Simulation summary

Ba2Fe4Cr2O11 (R-3c) by r²SCAN+U => cell volume V (hexagonal axes) 1609 Å³, number of formula units Z 6
NaLuS2 (R-3m) by DFT-r2SCAN => cell volume V (hexagonal axes, 12 atoms) 259.0 Å³
SiSn (Cm) by DFT-PBEsol => cell volume V (12 atoms) 319.1 Å³, volume per atom 26.59 Å³
tetragonal Sc4Se4S (I4/m) by DFT-r2SCAN => cell volume V 387.9 Å³, number of atoms in the cell 18
VMo2C2 (Pnma) by DFT-r2SCAN => cell volume V (20 atoms) 221.0 Å³, volume per atom 11.05 Å³
monoclinic Mn3Li4Si2 (Pm) by DFT-PBEsol => cell volume V (Z = 1) 123.4 Å³, volume per atom 13.71 Å³
orthorhombic Ga2Zn2Y (Fmmm) by OFR2 => cell volume V 348.5 Å³, number of atoms in the cell 20
SrBi2HfS5O (P1) by DFT-r2SCAN => cell volume V 255.2 Å³, number of atoms in the cell 10
monoclinic RuZrCoO6 (P2_1/c) by r²SCAN+U => cell volume V 369.0 Å³, number of formula units Z 4, volume per atom 10.25 Å³
hexagonal Be2ZnBaO4 (P-62c) by DFT-HSE06 => cell volume V (16 atoms) 192.5 Å³, volume per atom 12.03 Å³
orthorhombic CuFe3Pr2B4 (C222) by PET-OMat-S (machine-learned potential) => cell volume V (20 atoms) 266.2 Å³
orthorhombic AlCa3Si3 (Imm2) by DFT-r2SCAN => cell volume V 325.4 Å³, number of atoms in the cell 14, volume per atom 23.24 Å³